{"formula": "Rh4Zn2InSn", "sg": "P4/mmm, tetragonal", "xc": "r2SCAN", "g(EF) [per eV per atom]": 0.16}
{"formula": "Ti2NbC", "sg": "C2/m, monoclinic", "xc": "HSE06", "V/N [Å^3/atom]": 14}
{"formula": "Ti5Co3", "sg": "P4/mmm", "xc": "r2SCAN", "Ti 3d PDOS at EF (states/eV/Ti atom)": 0.69, "Co 3d PDOS at EF (states/eV/Co atom)": 0.24}
{"formula": "Mg2AgSn", "sg": "P4/mmm, tetragonal", "xc": "r2SCAN", "bandwidth of hyperbolic dispersion [eV]": 0.00, "average interband ε₂ between 800 and 2500 nm": 36}
{"formula": "CaLaPtZn", "sg": "Amm2, orthorhombic", "xc": "r2SCAN", "shortest Pt–Zn distance [Å]": 2.72, "shortest La–Pt distance [Å]": 3.03, "shortest Ca–Zn distance [Å]": 3.08}
{"formula": "Nb(100) grown on Ba3Nb2O8(01-12)", "xc": "r2SCAN+rVV10", "remark": "this method failed a lab check: work of separation", "ideal work of separation (W_sep) [J/m^2]": 1.47}
{"formula": "PNF2", "sg": "Cmc21, orthorhombic", "case": "interstitial F, optimal growth conditions for forming the defect", "xc": "r2SCAN+rVV10 with HSE06 band edges", "ΔEf(q = 0) with the Fermi energy at the VBM [eV]": 2.36, "ΔEf(q = -1) with the Fermi energy at the VBM [eV]": 5.69}
{"formula": "ErHfN2", "sg": "P63/mmc, hexagonal", "xc": "r2SCAN", "modulus of rigidity (G) [GPa]": 143, "Young's modulus (Y) [GPa]": 354}
{"formula": "Ag2CuPS4", "sg": "I-4, tetragonal", "xc": "PET-OMAD-S (machine-learned potential)", "softest optical mode frequency at q = 0 (negative if unstable) [cm⁻¹]": 30.64, "average lattice thermal conductivity at 300 K [W/m·K]": 0.655, "basal-plane (⊥ c) lattice thermal conductivity at T = 300 K [W/m·K]": 0.666, "phonon thermal conductivity along the c-axis at 300 K [W/m·K]": 0.634, "mean κ_lat of the monoisotopic crystal at T = 300 K [W/m·K]": 0.656}
{"formula": "MnSc2Se2S2", "sg": "Cm", "xc": "r2SCAN", "modulus of rigidity (G) [GPa]": 33.8, "Young's modulus (Y) [GPa]": 85.7, "Poisson's ratio (μ)": 0.27, "crystal density [g/cm3]": 4.03, "hydrostatic bulk modulus [GPa]": 60.8, "universal elastic anisotropy index": 0.39}
{"formula": "W3MoTe2Se6", "sg": "P-6m2, hexagonal", "xc": "HSE06 with spin–orbit coupling", "conductivity-to-relaxation-time ratio (undoped, a direction, 600 K) [×10¹⁸ per Ω m s]": 0.00068, "conductivity-to-relaxation-time ratio (undoped, a direction, 900 K) [×10¹⁸ per Ω m s]": 0.035}
{"formula": "4H-SiC", "case": "interstitial Cl (Cl_i) diffusion, q=-1", "xc": "HSE06", "remark": "this method missed its lab check", "Em in the (0 0 1) plane [eV]": 1.27}
{"formula": "CoRu4Ir4", "sg": "I4/mmm, tetragonal", "xc": "r2SCAN", "remark": "metallic, and in good metals electrons carry most of the heat", "ratio of bulk modulus to shear modulus": 1.55, "longitudinal sound velocity [km s⁻¹]": 6.03, "shear sound velocity [km s⁻¹]": 3.55, "mean sound velocity vm [km s⁻¹]": 3.94, "Debye temp. [K]": 492, "theoretical minimum κL [W/m·K]": 1.3}
{"formula": "Nb2MoRu", "sg": "P4/mmm, tetragonal", "case": "neutral Nb antisite on the Ru site, 32 atoms/cell", "xc": "LDA", "density of states within about 0.4 eV of the Fermi energy [states/eV per atom]": 0.575}
{"formula": "Y5ScN6", "sg": "C2/m, monoclinic", "case": "C substituting for N, 8j site at (0.24, 0.34, 0.75), most favorable growth conditions for the defect", "xc": "r2SCAN with HSE06 band edges", "defect formation energy E^f for a mid-gap Fermi level [eV]": 1.10}
{"formula": "Li2CuPtO4", "sg": "P2/m, monoclinic", "xc": "HSE06", "maximum absolute site-projected moment within Cu spheres [μ_B]": 0.72, "maximum absolute site-projected moment within O spheres [μ_B]": 0.14}
{"formula": "O0.6667Hf0.1667Si0.1667 glass", "case": "La substituting for Hf", "xc": "HSE06", "remark": "this method missed its lab check; a learned potential made the glass", "std. dev. over sites, vertical level vs. VBM, 0 → -1 [eV]": 0.44}
{"formula": "Hf3SnO8", "sg": "P2", "xc": "r2SCAN", "remark": "signs depend on the cell's orientation", "piezoelectric coefficient d34 [pC/N]": -3.8, "piezoelectric coefficient d36 [pC/N]": 0.9}
{"formula": "Ba2Sc2O5", "sg": "P4/mmm, tetragonal", "case": "external pressure of 6 GPa", "xc": "r2SCAN", "V/N [Å^3/atom]": 15}
{"formula": "ZnCo2O4", "sg": "R3m", "xc": "r2SCAN", "V/N [Å^3/atom]": 10}
{"formula": "MgPd6Ag2", "sg": "P42/mnm, tetragonal", "xc": "r2SCAN", "small-sphere absorption in water over the 400–700 nm range [μm²/μm³]": 21, "small-sphere absorption in water over the 700–1350 nm range [μm²/μm³]": 4.7}
{"formula": "MgHfO3", "sg": "R3c, rhombohedral", "xc": "HSE06 (on a learned potential's structures, which DFT didn't relax again where its forces were small, with any size correction from that potential's own relaxations, and in HSE06's lattice)", "HSE06 hydrogen interstitial migration energy for three-dimensional diffusion [eV]": 0.757}
{"formula": "ZrCoGa5", "sg": "P4/mmm, tetragonal", "xc": "r2SCAN", "ε′(633 nm)": 3.0, "imaginary part of the relative permittivity at 633 nm": 19}
{"formula": "Gd2USe5", "sg": "Pnma, orthorhombic", "xc": "r2SCAN", "average QTAIM atomic volume of Gd [Å3]": 17.7, "average QTAIM atomic volume of U [Å3]": 19.9, "average QTAIM atomic volume of Se [Å3]": 29.1}